| Formula | Symmetry | Functional | Result |
|---|---|---|---|
| InSbSe | Pm | rev-vdW-DF2 | volume of the conventional unit cell 201.4 Å³; number of formula units Z 2; volume per atom 33.57 Å³ |
| InPb | P6₃/mmc | r2SCAN | unit cell volume (4 atoms) 116.0 Å³ |
| Ru₄NiPd₃P₄ | P4̄3m | HSEsol | cell volume V (Z = 1) 161.1 Å³ |
| Ti₂V₂Au | I4/mmm | LDA | volume of the conventional unit cell (Z = 2) 145.1 Å³ |
| PbZn₃S₄ | P4̄3m | AM05+U | cell volume V 179.3 Å³; number of atoms in the cell 8; volume per atom 22.41 Å³ |
| zero-dimensional perovskite Cs4PbBr6 | R-3c | PBE | unit cell volume (hexagonal axes, Z = 6) 3014 Å³ |
| YRe₂Fe₁₀ | Immm | PBE | volume of the conventional unit cell (Z = 2) 341.1 Å³; volume per atom 13.12 Å³ |
| cubic MoC | Fm-3m | CHGNet 0.3.0 (machine-learned potential) | unit-cell volume 83.96 Å³; number of formula units Z 4 |
| MgCdHg2Te4 | I-42m | r2SCAN | unit cell volume (16 atoms) 559.8 Å³ |
| rock-salt AgCl | Fm-3m | r2SCAN | unit-cell volume (8 atoms) 170.5 Å³ |
| Hf₄ZnGa₁₀Al | P4mm | r2SCAN | unit-cell volume 265.9 Å³; number of atoms in the cell 16 |
| Cs4Ge2Cl4IBr3 | Amm2 | PBEsol | volume of the unit cell (28 atoms) 993.4 Å³ |
| Bi₃SbSeTe₅ | Cm | PBEsol | conventional cell volume 644.9 Å³; number of atoms in the cell 20; volume per atom 32.24 Å³ |
| ScGaS3 | P3m1 | MACE-MPA-0+D3(BJ) (machine-learned potential) | unit cell volume (Z = 1) 105.0 Å³ |
| NaLiHgSiSe₄ | I4̄ | HSE06 | cell volume V (16 atoms) 418.5 Å³ |
| BaNiO2 | Cmcm | r2SCAN | conventional cell volume 250.8 Å³; number of atoms in the cell 16 |
| Ru3Co | Immm | PBEsol | cell volume 102.6 Å³; number of formula units Z 2 |
| BaPdPO₆ | P312 | HSE06 | conventional cell volume (Z = 1) 120.2 Å³ |
| CuNi₂AuN | P4/mmm | PBEsol | unit-cell volume 55.12 Å³; number of atoms in the cell 5 |
| ordered AgIn₀.₅Ga₀.₅TeSe | C2 | r2SCAN | unit-cell volume (16 atoms) 469.1 Å³; volume per atom 29.32 Å³ |
| Mg₂Cd₅S₇ | R3m | PBEsol | conventional cell volume (hexagonal axes) 1011 Å³; number of formula units Z 3 |
| BaGe₂P₂ | C2/m | SCAN+rVV10 | cell volume V (Z = 2) 232.2 Å³; volume per atom 23.22 Å³ |
| NiCoAl2 | P4/mmm | PBEsol | conventional cell volume (Z = 1) 45.99 Å³ |
| Ga₂AlPAs₂ | I4̄m2 | r2SCAN | unit cell volume (Z = 2) 265.3 Å³; volume per atom 22.11 Å³ |